Simulation summary

mBJ gives Ba2ZnV2O8 (P21/c) (on the r2SCAN structure) a computed least direct gap of 4.13 eV.